Simulation summary

hybrid DFT (HSE06) gives hexagonal Pt6YB2 (P6/mmm) a density of states within about 0.4 eV of the Fermi level of 0.249 states/eV per atom.
HISS predicts that tetragonal Ru2SrGe2 (I4/mmm) has a density of states within about 0.4 eV of the Fermi level of 0.161 states/eV per atom.
vdW-DF gives tetragonal AgSrO2 (P4/mmm) a density of states within about 0.4 eV of the Fermi level of 0.218 states/eV per atom.
DFT-PBEsol gives zinc replacing aluminum (Zn_Al) (next to 4 Co and 4 Ti) in tetragonal Al4Co2TaTi (P4mm) (x_Zn = 25%) a density of states within about 0.4 eV of the Fermi level of 0.723 states/eV per atom.
r²SCAN+SOC predicts that YLu3Zr2P6 (Amm2) has a density of states within about 0.4 eV of the Fermi level of 0.255 states/eV per atom.
DFT (LDA) gives trigonal Hf2NbCr3N6 (P3m1) a density of states within about 0.4 eV of the Fermi level of 0.503 states/eV per atom, a spin polarisation near the Fermi level of 23.79 % and a largest spin moment on one atom of 1.925 μB.
hybrid DFT (HSE06) predicts that Ag3NiIn2 (Pm) (remark: doubtful: it relaxed to a cell whose proportions differ from the given one's by over 8%) has a density of states within about 0.4 eV of the Fermi level of 0.286 states/eV per atom.
DFT (r2SCAN) gives tetragonal Al5Ag (P4/mmm) a density of states within about 0.4 eV of the Fermi level of 0.353 states/eV per atom.
SCAN+rVV10 predicts that a neutral tantalum-site vacancy (V_Ta) in tetragonal Ru4TaTi3 (P4/mmm) (cell size N_atoms = 32) has a density of states within about 0.4 eV of the Fermi level of 0.240 states/eV per atom.
HISS gives tin replacing gallium (Sn_Ga) in rhombohedral GaCuAu2Sc4 (R-3m) (site fraction 1/4) a density of states within about 0.4 eV of the Fermi level of 0.449 states/eV per atom.
DFT (r2SCAN) predicts that rhombohedral Sc8C4N (R-3m) (remark: doubtful: the average over energy may be far from the value at the Fermi level itself, and can even change the other way) has a density of states within about 0.4 eV of the Fermi level of 0.505 states/eV per atom.
HISS predicts that rhombohedral VTi7CN7 (R3m) has a density of states within about 0.4 eV of the Fermi level of 0.320 states/eV per atom.
DFT (r2SCAN) predicts that a neutral Pd-on-Cr antisite in CrPd6Sn (P4/mmm) (32-atom cell) has a density of states within about 0.4 eV of the Fermi level of 0.933 states/eV per atom, a spin polarisation near the Fermi level of 25.76 %, a net spin moment of the cell of 10.3 μB and a largest spin moment on one atom of 3.527 μB.
DFT-PBEsol predicts that a neutral calcium-site vacancy (V_Ca) (site 1 of 2) in tetragonal In12MgCa3 (P4/mmm) (cell size N_atoms = 32) has a density of states within about 0.4 eV of the Fermi level of 0.499 states/eV per atom.
DFT (LDA) predicts that orthorhombic ZnCuPd2 (Cmmm) has a density of states within about 0.4 eV of the Fermi level of 0.232 states/eV per atom.
DFT-PBEsol predicts that neutral antisite palladium on the gallium sublattice (Pd_Ga) in tetragonal GaCuPd6 (P4/mmm) (cell size N_atoms = 32) has a density of states within about 0.4 eV of the Fermi level of 0.937 states/eV per atom.
mBEEF gives neutral antisite vanadium on the chromium sublattice in orthorhombic CrV5 (Cmmm) (cell size N_atoms = 24) a density of states within about 0.4 eV of the Fermi level of 1.411 states/eV per atom.
MS0 predicts that Pb3Si13 (R3m) (+3% uniaxial strain along [0001]) has a density of states within about 0.4 eV of the Fermi level of 0.138 states/eV per atom.
HISS gives AlSe (Immm) a density of states within about 0.4 eV of the Fermi level of 0.343 states/eV per atom.
HSEsol predicts that aluminum replacing zinc (Al_Zn) in tetragonal Zn2La3Sr (P4/mmm) (site fraction 1/8) has a density of states within about 0.4 eV of the Fermi level of 0.869 states/eV per atom.
WC gives monoclinic GaAl2Zn6V3 (C2/m) a density of states within about 0.4 eV of the Fermi level of 0.415 states/eV per atom.
MS-B86bl gives monoclinic Sn2Ag8Mg (C2/m) a density of states within about 0.4 eV of the Fermi level of 0.269 states/eV per atom.
optPBE-vdW predicts that a neutral cesium-site vacancy (V_Cs) in orthorhombic AgCsF3 (Cmmm) (cell size N_atoms = 30) has a density of states within about 0.4 eV of the Fermi level of 0.249 states/eV per atom.
OFR2 gives a neutral chromium-site vacancy (V_Cr) in cubic CrFrN2 (Fd-3m) (cell size N_atoms = 32) a density of states within about 0.4 eV of the Fermi level of 0.199 states/eV per atom.
rev-vdW-DF2 gives orthorhombic W6TaHfS12Se4 (Imm2) (external pressure of 1 GPa) a density of states within about 0.4 eV of the Fermi level of 0.192 states/eV per atom.
SG4 predicts that HfIrCu4 (F-43m) has a density of states within about 0.4 eV of the Fermi level of 0.618 states/eV per atom.
r²SCAN+D3(BJ) predicts that NbRu3Al2 (P4/mmm) has a density of states within about 0.4 eV of the Fermi level of 0.412 states/eV per atom.
HSE12s predicts that a neutral titanium-site vacancy (V_Ti) in tetragonal Al6MoTi (P4/mmm) (cell size N_atoms = 32) has a density of states within about 0.4 eV of the Fermi level of 0.253 states/eV per atom.
DFT (r2SCAN) gives aluminum replacing indium (Al_In) in tetragonal In2ZnBa4 (I4/mmm) (site fraction 1/8) a density of states within about 0.4 eV of the Fermi level of 0.887 states/eV per atom.
PBEsol+U predicts that paramontroseite VO2 (Pnma) (+1% biaxial strain in the (001) plane) has a density of states within about 0.4 eV of the Fermi level of 0.122 states/eV per atom, a spin polarisation near the Fermi level of 99.98 % and a largest spin moment on one atom of 1.089 μB.
DFT (r2SCAN) predicts that a neutral Al-on-Ca antisite (13-fold site) in Ca3Ga4Al2 (C2/m) (27-atom cell) has a density of states within about 0.4 eV of the Fermi level of 0.365 states/eV per atom.
GFN1-xTB (tight binding) gives fluorine replacing sulfur (F_S) (next to 1 Mo and 2 Nb) in orthorhombic ReMo2NbS8 (Pmm2) (site fraction 1/16) (remark: doubtful: it relaxed to a cell whose proportions differ from the given one's by over 8%) a density of states within about 0.4 eV of the Fermi level of 0.469 states/eV per atom.